First-principles data

crystal & symmetry & method & remark & result \\
\hline
B$_2$PSb & No. 156 & PBEsol & - & conventional cell volume 233.3 Å³; number of atoms in the cell 16 \\
ZnPt$_4$Co & No. 123 & PBEsol & - & volume of the conventional unit cell 83.85 Å³; number of atoms in the cell 6 \\
Fe$_4$Cs$_4$O$_7$F$_2$ & No. 150 & r2SCAN & - & unit cell volume 362.8 Å³; number of formula units Z 1 \\
Co$_4$Ni$_3$Ge$_2$ & No. 164 & HISS & doubtful & unit cell volume 110.5 Å³; number of atoms in the cell 9 \\
H2IBrO2 & P1 & r2SCAN+D4 & - & unit cell volume (6 atoms) 124.2 Å³ \\
In$_4$ZnMg$_3$As$_4$Se$_4$ & No. 160 & HSE06 & - & cell volume (hexagonal axes) 1305 Å³; number of atoms in the cell 48; volume per atom 27.19 Å³ \\
Ni$_{10}$V$_2$AsP & No. 139 & MACE-MPA-0 (machine-learned potential) & - & unit cell volume 335.1 Å³; number of formula units Z 2 \\
CdTbCsTe$_3$ & No. 63 & r2SCAN+rVV10 & - & unit cell volume (Z = 4) 887.3 Å³ \\
BeZnSe$_2$ & No. 33 & r2SCAN & - & conventional cell volume (16 atoms) 316.5 Å³ \\
Al$_2$GaInSb$_4$ & No. 8 & r2SCAN & - & conventional cell volume 490.9 Å³; number of formula units Z 2; volume per atom 30.68 Å³ \\
Nb$_4$AsP$_3$ & No. 25 & PET-MAD-S 1.6 (machine-learned potential) & - & volume of the unit cell (8 atoms) 131.0 Å³ \\
YCa$_3$NP$_2$ & No. 71 & PET-OMat-S+D3(BJ) (machine-learned potential) & - & unit cell volume (Z = 2) 303.1 Å³ \\
NiIrGe & No. 31 & optB88-vdW & - & cell volume (12 atoms) 164.8 Å³; volume per atom 13.74 Å³ \\
GaNi$_2$Sb & No. 31 & PBEsol & - & volume of the unit cell (Z = 2) 117.9 Å³ \\
Zn$_2$AgLiPd$_2$Ba$_2$ & No. 6 & r2SCAN & - & unit cell volume (Z = 1) 197.4 Å³ \\
Cu$_2$HPS$_4$ & No. 1 & PBEsol & - & cell volume V (8 atoms) 130.2 Å³ \\
TiAl3-type Pd$_3$Tl & No. 139 & PET-OMAD-S (machine-learned potential) & - & unit cell volume (Z = 2) 128.6 Å³ \\
BeCd3S3Se & R3m & PBEsol & - & unit cell volume (hexagonal axes, Z = 3) 548.5 Å³ \\
KCdAs & P4/nmm & SevenNet-0 (machine-learned potential) & - & unit cell volume (Z = 2) 172.9 Å³ \\
ZrC12 & Fm-3m & TM & - & volume of the unit cell (52 atoms) 361.6 Å³; volume per atom 6.954 Å³ \\
InZrMg & No. 129 & PET-MAD-S 1.6 (machine-learned potential) & - & unit cell volume 135.5 Å³; number of atoms in the cell 6 \\
ZrAlGe & P-62m & rSCAN & - & unit cell volume 158.7 Å³; number of formula units Z 3 \\
HfNb2C3 & P-3m1 & r2SCAN & - & unit cell volume (6 atoms) 69.78 Å³ \\
Al$_3$InN$_4$ & No. 156 & PBE & - & conventional cell volume (8 atoms) 95.22 Å³ \\